First-principles data

compound  space group  theory  remark  result
Cu1 O6 Ru2  P-1  r2SCAN+U  -  cell volume (36 atoms) 471.2 Å³
Co2 Ni1 O6 Sn1  R3  r2SCAN+U+rVV10  -  cell volume (hexagonal axes) 291.0 Å³; number of formula units Z 3
Ge1 Nb5  P2/m  vdW-DF2  -  cell volume (Z = 1) 112.5 Å³
Ni1 Pd1  P3m1  DFT (PBEsol)  -  cell volume (4 atoms) 50.88 Å³
YCdIn2  C2/m  MACE-MPA-0 (machine-learned potential)  -  cell volume 197.4 Å³; number of formula units Z 2
As2 Se2 Te1  Cm  r2SCAN+D4  -  cell volume 322.2 Å³; number of formula units Z 2; volume per atom 32.22 Å³
ZnAl2B2ON4  P21  r2SCAN meta-GGA  -  cell volume (Z = 4) 389.6 Å³
Al1 B1 Ga1 In1 P4  Pm  PET-OMat-S (machine-learned potential)  -  cell volume (8 atoms) 156.7 Å³
Ge2 Mo1 Ru1  P2<sub>1</sub>  rSCAN  -  cell volume 118.4 Å³; number of atoms in the cell 8
Ag2 Na2 Np1 Te4  C2/m  r2SCAN+rVV10  -  cell volume (Z = 2) 512.5 Å³; volume per atom 28.47 Å³
Co4 Cu1 Ni8  C2/m  r2SCAN meta-GGA  -  cell volume 278.0 Å³; number of atoms in the cell 26
Co2 Ge1 P1 Sr1  I4mm  DFT (PBEsol)  -  cell volume (Z = 2) 165.4 Å³; volume per atom 16.54 Å³
Pa1 Se6 Tl2 U2  C2/m  r2SCAN+rVV10  -  cell volume (22 atoms) 706.6 Å³; volume per atom 32.12 Å³
Cu1 Ru2 Sc3  Cmmm  PET-OMat-S (machine-learned potential)  -  cell volume (12 atoms) 200.9 Å³
Mg1 Mn1 Se2  P-4m2  PET-OMat-S (machine-learned potential)  -  cell volume (4 atoms) 105.0 Å³
Li1 Ti1  P4/nmm  PET-MAD-S 1.6 (machine-learned potential)  -  cell volume (Z = 2) 74.28 Å³
Cu1 Hf2 Ir1 Ti2  P4/mmm  HSE06 hybrid DFT  -  cell volume (Z = 1) 102.2 Å³
C3 N1 Nb4  Fmm2  OFR2  -  cell volume (32 atoms) 361.3 Å³; volume per atom 11.29 Å³
Ga3 Ge1 La4  Pmm2  r2SCAN meta-GGA  -  cell volume (Z = 1) 222.8 Å³; volume per atom 27.85 Å³
O3 Sb1 V1  Cc  PBE+U  -  cell volume 275.2 Å³; number of formula units Z 4; volume per atom 13.76 Å³
Ga1 Mg6 Pd3  Cmc2<sub>1</sub>  r2SCAN meta-GGA  -  cell volume 716.8 Å³; number of formula units Z 4
Ge4 Nb1 V1  C2/m  PET-OMAD-S (machine-learned potential)  -  cell volume (Z = 2) 181.9 Å³; volume per atom 15.16 Å³
Al3 In1 O6  Cm  SOGGA  -  cell volume 210.7 Å³; number of formula units Z 2
sulvanite Cu<sub>3</sub>NbS<sub>4</sub>  -  HSE06 hybrid DFT  -  cell volume 172.4 Å³; number of atoms in the cell 8
Cu3 Te8 V4  R3m  r2SCAN meta-GGA  -  cell volume (hexagonal axes) 1101 Å³; number of atoms in the cell 45; volume per atom 24.46 Å³
ZnPb3Te4  R3m  SevenNet-0 (machine-learned potential)  doubtful: it relaxed to a cell whose proportions differ from the given one's by over 8%  cell volume (hexagonal axes) 995.7 Å³; number of atoms in the cell 24
ordered Zr<sub>2.5</sub>Ti<sub>0.5</sub>Ru<sub>2</sub>  P4/mmm  r2SCAN meta-GGA  -  cell volume 179.1 Å³; number of atoms in the cell 10
Au2 Ir1 Pt2 Ru2  Pnma  r2SCAN meta-GGA  -  cell volume (28 atoms) 426.7 Å³; volume per atom 15.24 Å³
C3 Mo1 W2  Cm  DFT (PBEsol)  -  cell volume (Z = 4) 246.5 Å³
Ra3La4O9  Cc  r2SCAN meta-GGA  -  cell volume (Z = 4) 1192 Å³
SiGe  Pmma  r2SCAN meta-GGA  -  cell volume (4 atoms) 85.62 Å³
As2 Cu1 Sc1  P4/nmm  DFT (PBEsol)  -  cell volume (Z = 2) 131.2 Å³; volume per atom 16.40 Å³